Calculated properties

CuS4VZr in Imma by r²SCAN -> magnetisation 0.18 T, spin polarisation at Fermi level 100 %
Br2CeI4Na3 in C2 by r²SCAN+U -> magnetisation 0.031 T
Ag3MgSc5 in P6_3/mcm by r²SCAN -> magnetisation 0.046 T, spin polarisation at Fermi level 31 %
VCo6Si in P4/mmm by r²SCAN -> magnetisation 0.89 T, spin polarisation at Fermi level -55 %
CaPdY2 in Cmcm by r²SCAN -> magnetisation 0.13 T, spin polarisation at Fermi level 10 %
Na5PuO6 in C2/m by r²SCAN -> magnetisation 0.076 T
KN3NpO11 in C2/c by r²SCAN+U -> magnetisation 0.051 T
GeNiRhTi in I-4m2 by r²SCAN -> magnetisation 0.22 T, spin polarisation at Fermi level 24 %
Pd4Pt5Rh2 in C2/m by r²SCAN -> magnetisation 0.43 T, spin polarisation at Fermi level -11 %
In2La3Zn2 in C2/m by r²SCAN -> magnetisation 0.061 T, spin polarisation at Fermi level -2 %
AsBa5Sn2 in I4/mcm by r²SCAN -> magnetisation 0.035 T, spin polarisation at Fermi level 68 %
GdY(PO4)2 in I-4m2 by r²SCAN -> magnetisation 0.56 T